Within r2SCAN, PaTiAs (space group P4/nmm) is found to have a unit cell volume of 121.7 Å³ and a number of atoms in the cell of 6. SrIrRhO6 (space group P312) was studied in PBEsol, where its unit cell volume (Z = 1) equals 122.4 Å³. Mo3Al2Cu3 (space group P-4m2) was studied in r2SCAN, where its unit cell volume equals 111.5 Å³ and its number of formula units Z equals 1. SnGeSTe (space group Pm) was studied in LDA, where its unit cell volume equals 198.2 Å³ and its number of formula units Z equals 2. Within r2SCAN+rVV10, CsLi2Sb (space group Pmmn) is found to have a unit cell volume of 250.6 Å³ and a number of atoms in the cell of 8. Within r2SCAN, Ag4Co (space group Ibam) is found to have a unit cell volume (Z = 4) of 331.3 Å³. BaAu2InSn (space group P4/nmm) was studied in PET-MAD-S 1.6 (machine-learned potential), where its unit cell volume equals 264.0 Å³ and its number of atoms in the cell equals 10. GeTe2 (germanium ditelluride) (space group Pbcn) was studied in vdW-DF3-opt2, where its unit cell volume equals 359.9 Å³ and its number of formula units Z equals 4. Within vdW-DF3-opt2, PrNi (space group Cmcm) is found to have a unit cell volume (Z = 4) of 173.9 Å³. Within r2SCAN+rVV10, SeO2 (selenium dioxide) (space group Cccm) is found to have a unit cell volume of 1664 Å³ and a number of formula units Z of 32. PdAuAl2 (space group P-3m1) was studied in PET-MAD-S 1.6 (machine-learned potential), where its unit cell volume equals 70.16 Å³, its number of atoms in the cell equals 4 and its volume per atom equals 17.54 Å³. Within r2SCAN, Ba2AuAs (space group Fm-3m) is found to have a unit cell volume of 508.8 Å³, a number of atoms in the cell of 16 and a volume per atom of 31.80 Å³. In2Ga2Te3O3 (space group Cm) was studied in r2SCAN+D3(BJ), where its unit cell volume equals 453.4 Å³ and its number of atoms in the cell equals 20. VNbWC3 (space group I4mm) was studied in PBEsol, where its unit cell volume equals 121.1 Å³ and its number of formula units Z equals 2. MnPt3 (space group P63/mmc) was studied in r2SCAN, where its unit cell volume equals 239.4 Å³ and its number of formula units Z equals 4. CdZnGe2As4 (space group I-4) was studied in r2SCAN, where its unit cell volume equals 382.2 Å³ and its number of formula units Z equals 2. Within r2SCAN, CsPO3 (cesium metaphosphate) (space group Pnma) is found to have a unit cell volume (20 atoms) of 396.4 Å³. Within r2SCAN, CsNb2HO5 (space group P4_1) is found to have a unit cell volume (72 atoms) of 1139 Å³. Within PBEsol, Mo2HfVN4 (space group R3m) is found to have a unit cell volume (hexagonal axes) of 241.5 Å³, a number of atoms in the cell of 24 and a volume per atom of 10.06 Å³. Within r2SCAN, Na2Si3O7 (sodium trisilicate) (space group C2/c) is found to have a unit cell volume (48 atoms) of 486.2 Å³ and a volume per atom of 10.13 Å³. Mg2Pb (magnesium plumbide) (space group Fm-3m) was studied in BLYP, where its unit cell volume equals 343.8 Å³ and its number of formula units Z equals 4. Cs8Co2S5I3 (space group Cm) was studied in r2SCAN+rVV10, where its unit cell volume (Z = 2) equals 1481 Å³. Within r2SCAN, W3Re (space group Pm-3n) is found to have a unit cell volume of 124.7 Å³ and a number of formula units Z of 2. Within r2SCAN, Mg2Au2Sb (space group P4/mbm) is found to have a unit cell volume (10 atoms) of 197.5 Å³ and a volume per atom of 19.75 Å³. Mo3Al4 (space group I4/mmm) was studied in PBEsol, where its unit cell volume equals 211.1 Å³, its number of formula units Z equals 2 and its volume per atom equals 15.08 Å³. LiMnSb (space group P4/nmm) was studied in r2SCAN (remark: not the ground state; doubtful), where its unit cell volume (Z = 2) equals 140.7 Å³. K4PbO4 (space group P-1) was studied in r2SCAN, where its unit cell volume equals 374.9 Å³, its number of formula units Z equals 2 and its volume per atom equals 20.83 Å³. Within PBEsol, Cd6LaSc (space group P4/mmm) is found to have a unit cell volume of 177.9 Å³ and a number of formula units Z of 1. Within HSE06, Rb2AgRhF6 (space group Fm-3m) is found to have a unit cell volume (Z = 4) of 676.0 Å³. WAs (space group P63mc) was studied in PET-MAD-S 1.6 (machine-learned potential), where its unit cell volume (Z = 2) equals 68.98 Å³. Sc3Zn2InO8 (space group Cm) was studied in MACE-MPA-0 (machine-learned potential), where its unit cell volume (28 atoms) equals 360.5 Å³. Within PET-OMat-S (machine-learned potential), CaZrPd2 (space group P4/mmm) is found to have a unit cell volume of 83.94 Å³ and a number of atoms in the cell of 4.